Calculated properties

Task: estimate the r²SCAN+U result for NiO6Ra2Rh (Fm-3m, No. 225).
Answer: conventional cell volume (Z = 4) 540.8 Å³ and volume per atom 13.52 Å³

Q: What does r²SCAN give for Y3Mg3Ir2Au (P-62m)?
A: The conventional cell volume is 189.6 Å³ and the number of formula units Z is 1.

Q: What does r²SCAN give for As4PbSnZn2 (Ama2, No. 40)?
A: The conventional cell volume (32 atoms) is 830.7 Å³.

Q: What does r²SCAN+rVV10 give for AsIn2Sb (P212121, No. 19)?
A: The conventional cell volume is 527.0 Å³, the number of formula units Z is 4 and the volume per atom is 32.94 Å³.

Q: What does r²SCAN give for SrLaZn2Si2 (P-3m1)?
A: The conventional cell volume is 139.1 Å³, the number of atoms in the cell is 6 and the volume per atom is 23.19 Å³.

Task: estimate the r²SCAN result for Mg2TaTi (P4/mmm, No. 123).
Answer: conventional cell volume 76.59 Å³, number of formula units Z 1 and volume per atom 19.15 Å³

Task: estimate the PET-OMat-S (machine-learned potential) result for CCuNSe (R3m, No. 160).
Answer: conventional cell volume (hexagonal axes) 242.1 Å³, number of formula units Z 3 and volume per atom 20.17 Å³

Task: estimate the r²SCAN result for B20 nickel monosilicide (P213, No. 198).
Answer: conventional cell volume 88.98 Å³ and number of atoms in the cell 8

Task: estimate the PET-MAD-S 1.6 (machine-learned potential) result for CoO4Pt2Zn (P2/m, No. 10).
Answer: conventional cell volume (Z = 1) 85.62 Å³ and volume per atom 10.70 Å³

Q: What does PBEsol give for Bi2O6S (C2/c, No. 15)?
A: The conventional cell volume (36 atoms) is 466.4 Å³.

Task: estimate the GFN1-xTB (tight binding) result for Ge3Si (P-4m2, No. 115).
Answer: conventional cell volume 189.8 Å³ and number of atoms in the cell 8

Q: What does rVV10 give for half-Heusler TiCoSb (F-43m)?
A: The conventional cell volume (Z = 4) is 208.1 Å³.

Task: estimate the PET-OMat-S (machine-learned potential) result for Co2HfSn (P42/mmc, No. 131).
Answer: conventional cell volume (Z = 4) 249.5 Å³ and volume per atom 15.59 Å³

Task: estimate the r²SCAN result for HfScW4 (F-43m, No. 216).
Answer: conventional cell volume (Z = 4) 437.8 Å³

Task: estimate the TM result for UFeSn (P-62m) (remark: doubtful).
Answer: conventional cell volume (9 atoms) 167.7 Å³

Q: What does LDA give for chalcopyrite AuInTe2?
A: The conventional cell volume (Z = 4) is 520.1 Å³.